Calculated properties

We ran r²SCAN+U+rVV10 shifted to the HSE06 gap on CsSnVBr6 (space group P312) and found that its refractive index at long wavelengths is 2.16, its electronic permittivity is 4.65, its refractive index at 589 nm is 1.82, its birefringence at long wavelengths is 0.383, its birefringence at 589 nm is 0.208 and its onset of direct absorption at 1 per μm is 1.19 eV.
When RbLiHgTe2 (space group I-4m2) is calculated with r²SCAN+rVV10 shifted to the HSE06 gap, the refractive index at long wavelengths is 2.65, the electronic permittivity is 7.02, the refractive index at 589 nm is 3.07, the birefringence at long wavelengths is 0.073, the birefringence at 589 nm is 0.092 and the onset of direct absorption at 1 per μm is 1.48 eV.
We ran r²SCAN+rVV10 shifted to the HSE06 gap on ordered CsI0.5Br3.5 (space group I4/mmm) and found that its refractive index at long wavelengths is 2.46, its electronic permittivity is 6.07, its refractive index at 589 nm is 3.34, its birefringence at long wavelengths is 0.010, its birefringence at 589 nm is 0.137 and its onset of direct absorption at 1 per μm is 2.31 eV.
We ran r²SCAN+rVV10 shifted to the HSE06 gap on Rb3YPu2Te6 (space group C2/m) and found that its refractive index at long wavelengths is 2.35, its electronic permittivity is 5.53, its refractive index at 589 nm is 2.57, its birefringence at long wavelengths is 0.194, its birefringence at 589 nm is 0.347 and its onset of direct absorption at 1 per μm is 2.28 eV.
We ran r²SCAN shifted to the HSE06 gap on Sr2MgWN4 (space group Pmmn) and found that its refractive index at long wavelengths is 2.26, its electronic permittivity is 5.12, its refractive index at 589 nm is 2.36, its birefringence at long wavelengths is 0.046, its birefringence at 589 nm is 0.058 and its onset of direct absorption at 1 per μm is 2.89 eV.
We ran r²SCAN+rVV10 shifted to the HSE06 gap on Bi2InS4I (space group C2/m) and found that its refractive index at long wavelengths is 3.02, its electronic permittivity is 9.13, its refractive index at 589 nm is 3.43, its birefringence at long wavelengths is 0.258, its birefringence at 589 nm is 0.302 and its onset of direct absorption at 1 per μm is 2.37 eV.
When CeMgSbN (space group P4/nmm) is calculated with r²SCAN shifted to the HSE06 gap, the refractive index at long wavelengths is 4.05, the electronic permittivity is 16.4, the refractive index at 589 nm is 3.85, the birefringence at long wavelengths is 0.038, the birefringence at 589 nm is 1.036 and the onset of direct absorption at 1 per μm is 0.81 eV.
We ran r²SCAN shifted to the HSE06 gap on Gd4Au2O9 (space group Pbcn) and found that its refractive index at long wavelengths is 2.20, its electronic permittivity is 4.84, its refractive index at 589 nm is 2.27, its birefringence at long wavelengths is 0.212, its birefringence at 589 nm is 0.249 and its Abbe number is 24.
When BaCu2MnCl8 (space group C2/m) is calculated with r²SCAN+U+rVV10 shifted to the HSE06 gap, the refractive index at long wavelengths is 2.08, the electronic permittivity is 4.32, the birefringence at long wavelengths is 0.309, the birefringence at 589 nm is 0.610 and the onset of direct absorption at 1 per μm is 1.61 eV.
We ran r²SCAN shifted to the HSE06 gap on Na2Nb2MoS6 (space group R32) and found that its refractive index at long wavelengths is 3.13, its electronic permittivity is 9.81, its refractive index at 589 nm is 3.76, its birefringence at long wavelengths is 0.794, its birefringence at 589 nm is 1.411 and its onset of direct absorption at 1 per μm is 1.70 eV.
We ran r²SCAN+U shifted to the HSE06 gap on Ba4YFe3O12 (space group P-1) and found that its refractive index at long wavelengths is 2.33, its electronic permittivity is 5.43, its refractive index at 589 nm is 2.61, its birefringence at long wavelengths is 0.260, its birefringence at 589 nm is 0.469 and its onset of direct absorption at 1 per μm is 1.80 eV.
When SrAgScTe3 (space group Cmcm) is calculated with r²SCAN+rVV10 shifted to the HSE06 gap, the refractive index at long wavelengths is 3.02, the electronic permittivity is 9.12, the refractive index at 589 nm is 3.76, the birefringence at long wavelengths is 0.114, the birefringence at 589 nm is 0.646 and the onset of direct absorption at 1 per μm is 1.38 eV.
When Cu2FeGaO4 (space group P-3m1) is calculated with r²SCAN+U shifted to the HSE06 gap, the refractive index at long wavelengths is 2.41, the electronic permittivity is 5.82, the refractive index at 589 nm is 3.02, the birefringence at long wavelengths is 0.182, the birefringence at 589 nm is 0.524 and the onset of direct absorption at 1 per μm is 1.94 eV.
We ran r²SCAN+rVV10 shifted to the HSE06 gap on CsAgCu2S2 (space group C2/m) and found that its refractive index at long wavelengths is 2.19, its electronic permittivity is 4.79, its refractive index at 589 nm is 2.35, its birefringence at long wavelengths is 0.219, its birefringence at 589 nm is 0.361 and its Abbe number is 8.0.
When CsPmGeBr6 (space group P312) is calculated with r²SCAN+rVV10 shifted to the HSE06 gap, the refractive index at long wavelengths is 1.89, the electronic permittivity is 3.55, the refractive index at 589 nm is 1.95, the birefringence at long wavelengths is 0.033, the birefringence at 589 nm is 0.048 and the Abbe number is 17.
We ran r²SCAN+rVV10 shifted to the HSE06 gap on C12H20Cl8N2Ni3O2 (space group P-1) and found that its refractive index at long wavelengths is 1.73, its electronic permittivity is 3.01, its refractive index at 589 nm is 1.77, its birefringence at long wavelengths is 0.133, its birefringence at 589 nm is 0.143 and its Abbe number is 33.
When sodium perchlorate (NaClO4) (space group Pnma) is calculated with r²SCAN shifted to the HSE06 gap, the refractive index at long wavelengths is 1.57, the electronic permittivity is 2.46, the refractive index at 589 nm is 1.58, the birefringence at long wavelengths is 0.008, the birefringence at 589 nm is 0.009 and the Abbe number is 77. In the lab, NaClO4 (Cmcm) shows a size of the birefringence of 0.012. In the lab, NaClO4 (phase not stated) shows a refractive index of 1.4617 (at 589 nm, orthorhombic, single index listed).
When C4H12N2O13Si6 (space group C2/c) is calculated with r²SCAN+rVV10 shifted to the HSE06 gap, the refractive index at long wavelengths is 1.55, the electronic permittivity is 2.40, the refractive index at 589 nm is 1.56, the birefringence at long wavelengths is 0.020, the birefringence at 589 nm is 0.021 and the Abbe number is 82.
When K3NdSm2O6 (space group C2/m) is calculated with r²SCAN shifted to the HSE06 gap, the refractive index at long wavelengths is 1.83, the electronic permittivity is 3.36, the refractive index at 589 nm is 1.86, the birefringence at long wavelengths is 0.087, the birefringence at 589 nm is 0.095 and the Abbe number is 38.
We ran r²SCAN shifted to the HSE06 gap on Ba2LuO3Br (space group P4/nmm) and found that its refractive index at long wavelengths is 1.90, its electronic permittivity is 3.62, its refractive index at 589 nm is 1.93, its birefringence at long wavelengths is 0.038, its birefringence at 589 nm is 0.041 and its Abbe number is 42.
We ran r²SCAN shifted to the HSE06 gap on CsRbHfO3 (space group C2/c) and found that its refractive index at long wavelengths is 1.76, its electronic permittivity is 3.10, its refractive index at 589 nm is 1.79, its birefringence at long wavelengths is 0.056, its birefringence at 589 nm is 0.058 and its Abbe number is 43.
We ran r²SCAN+rVV10 shifted to the HSE06 gap on C11H18F3NO3 (space group P2_1/m) and found that its refractive index at long wavelengths is 1.53, its electronic permittivity is 2.34, its refractive index at 589 nm is 1.54, its birefringence at long wavelengths is 0.071, its birefringence at 589 nm is 0.076 and its Abbe number is 69.
When RbCuTeBr6 (space group C2) is calculated with r²SCAN+rVV10 shifted to the HSE06 gap, the refractive index at long wavelengths is 2.23, the electronic permittivity is 4.98, the refractive index at 589 nm is 2.60, the birefringence at long wavelengths is 0.157, the birefringence at 589 nm is 0.450 and the onset of direct absorption at 1 per μm is 2.38 eV.
When Ni(NO3)2·2H2O (space group P2_1/c) is calculated with r²SCAN+U+rVV10 shifted to the HSE06 gap, the refractive index at long wavelengths is 1.67, the electronic permittivity is 2.78, the refractive index at 589 nm is 1.69, the birefringence at long wavelengths is 0.211, the birefringence at 589 nm is 0.225 and the Abbe number is 40.